Calculated properties

Within r2SCAN meta-GGA, Y3Au4Sn2Si2 (yttrium gold tin silicide) (Immm) is found to have a real dielectric function ε1(633 nm) of 3.1 and an Im(ε) at 633 nm of 24.

Within r2SCAN meta-GGA, Zr5Zn3 intermetallic (P4/mmm) is found to have a real dielectric function ε1(633 nm) of 4.6 and an Im(ε) at 633 nm of 26.

ZnGa2Al9 intermetallic (P4/mmm) was studied in r2SCAN meta-GGA, where its real dielectric function ε1(633 nm) equals -60 and its Im(ε) at 633 nm equals 36.

Within r2SCAN meta-GGA, Nb3Ni20B6 (niobium nickel boride) (Fm-3m) is found to have a real dielectric function ε1(633 nm) of -3.3 and an Im(ε) at 633 nm of 33.

BaCo2Ga3Al6 intermetallic (P6/mmm) was studied in r2SCAN meta-GGA, where its real dielectric function ε1(633 nm) equals -0.46 and its Im(ε) at 633 nm equals 29.

Ta2GeC (R3m) was studied in r2SCAN meta-GGA, where its real dielectric function ε1(633 nm) equals -0.64 and its Im(ε) at 633 nm equals 22.

Within r2SCAN meta-GGA, ScCuZn3 (P21/m) is found to have a real dielectric function ε1(633 nm) of -7.7 and an Im(ε) at 633 nm of 15.

ordered LaAg2In0.5Al1.5 (P-4m2) was studied in r2SCAN meta-GGA, where its real dielectric function ε1(633 nm) equals -5.5 and its Im(ε) at 633 nm equals 14.

Ta4GeC2 (Cmcm) was studied in r2SCAN meta-GGA, where its real dielectric function ε1(633 nm) equals 2.0 and its Im(ε) at 633 nm equals 26.

Ba5In3Ga2Sn intermetallic (P-6m2) was studied in r2SCAN meta-GGA, where its real dielectric function ε1(633 nm) equals 0.51 and its Im(ε) at 633 nm equals 22.

Within r2SCAN meta-GGA, Hf4AgAu (P4/mmm) is found to have a real dielectric function ε1(633 nm) of 2.0 and an Im(ε) at 633 nm of 19.

Within r2SCAN meta-GGA, YNi4Zn2 intermetallic (I4/mmm) is found to have a real dielectric function ε1(633 nm) of -6.2 and an Im(ε) at 633 nm of 23.

Within r2SCAN meta-GGA, Ti5Rh6Pd intermetallic (Immm) is found to have a real dielectric function ε1(633 nm) of 7.4 and an Im(ε) at 633 nm of 25.

BaAuInSn2 intermetallic (I4mm) was studied in r2SCAN meta-GGA, where its real dielectric function ε1(633 nm) equals -1.8 and its Im(ε) at 633 nm equals 18.

Within r2SCAN meta-GGA, Rh5Sn (Cmmm) is found to have a real dielectric function ε1(633 nm) of -17 and an Im(ε) at 633 nm of 28.

Sc2Zr2BiAs (scandium zirconium bismuth arsenide) (I4mm) was studied in r2SCAN meta-GGA, where its real dielectric function ε1(633 nm) equals 1.5 and its Im(ε) at 633 nm equals 16.